{"formula": "kesterite Cu₂ZnGeS₄", "xc": "r²SCAN", "magnetic moment per formula unit [μB]": 0.00}
{"formula": "KAg₃HfSe₄", "sg": "P-43m, No. 215", "xc": "HSE06", "magnetic moment per formula unit [μB]": 0.00}
{"formula": "ScTiFe₄", "sg": "F-43m, No. 216", "xc": "SOGGA", "remark": "doubtful", "magnetic moment per formula unit [μB]": 5.38}
{"formula": "Sr₂Ti₆O₁₃", "sg": "C2/m, No. 12", "xc": "r2SCAN+U+rVV10", "magnetic moment per formula unit [μB]": 0.00}
{"formula": "tetragonal Y₂Ge₂O₇", "xc": "HSE06", "magnetic moment per formula unit [μB]": 0.00}
{"formula": "CaAcMgPI₄", "sg": "P3m1, No. 156", "xc": "r²SCAN", "magnetic moment per formula unit [μB]": 0.00}
{"formula": "ZrTiCl₆", "sg": "C2, No. 5", "xc": "r2SCAN+rVV10", "magnetic moment per formula unit [μB]": 0.00}
{"formula": "MnP₂Se₂", "sg": "P-3m1, No. 164", "xc": "rMS-RPBEl", "remark": "another spin order may be lower", "magnetic moment per formula unit [μB]": 2.38}
{"formula": "Eu₂Pd₃", "sg": "Immm, No. 71", "xc": "rev-vdW-DF2+U", "remark": "another spin order may be lower", "magnetic moment per formula unit [μB]": 14.11}
{"formula": "HfSiS", "sg": "P4/nmm, No. 129", "xc": "r2SCAN+rVV10", "magnetic moment per formula unit [μB]": 0.00}
{"formula": "Nb₂MoCo", "sg": "P4/mmm, No. 123", "xc": "TASK", "magnetic moment per formula unit [μB]": 1.37}
{"formula": "chalcopyrite CdSiAs₂", "xc": "r²SCAN", "magnetic moment per formula unit [μB]": 0.00}